At the r²SCAN+rVV10 level, C13H13CuKN2O3S (P-1) shows an elastic constant C24 of -0.7 GPa, an elastic constant C25 of -2.3 GPa, an elastic constant C26 of 1.3 GPa, an elastic constant C34 of 0.0 GPa, an elastic constant C35 of -0.3 GPa and an elastic constant C36 of 0.2 GPa.
According to PBEsol, Zn5Se4Te (R3m) has an elastic modulus C13 of 36.21 GPa, an elastic modulus C33 of 112.3 GPa, an elastic modulus C44 of 23.91 GPa, a ν (Hill average) of 0.304, a longitudinal acoustic velocity (polycrystalline average) of 4.236 km s⁻¹ and an isotropic aggregate VS of 2.249 km s⁻¹.
At the r²SCAN level, UCd2O5 (C2/c) shows an E_hull of 22 meV atom⁻¹, an atomisation energy per atom of 5.01 eV/atom, a ρ of 7.70 g/cc and a ΔEf with SOC of -2.314 eV/atom.
According to r²SCAN+rVV10, GaLa4AsSe2 (P2/m) has a La 5d orbital occupancy per atom of 2.0, a La 4f orbital occupancy per atom of 0.1, a centre of gravity of the occupied La 4f states with respect to the Fermi energy of -1.95 eV, a Ga 4s orbital occupancy per atom of 1.2, a centre of gravity of the occupied Ga 4s states with respect to the Fermi energy of -5.40 eV and a Ga 4p orbital occupancy per atom of 2.2.
At the r²SCAN level, Cu4O(AsO4)2 (P-1) shows a net spin moment of 0.00 Bohr magnetons per atom.
According to r²SCAN+rVV10 with HSE06 band edges, the point defect Va_K in KF·2H2O (Pmc21) (growth conditions most conducive to defect formation) (remark: further charges may be stable) has a defect formation energy at mid-gap of 1.30 eV.
According to r²SCAN+rVV10 with HSE06 band edges, the point defect La_Hg in Cd2HgS3 (Cc) (growth conditions most conducive to defect formation) (remark: further charges may be stable) has a defect formation energy at mid-gap of 0.98 eV.
According to r²SCAN, AgPt2Ca3 (Cmmm) has a cell volume per atom of 22.0 Å³ per atom.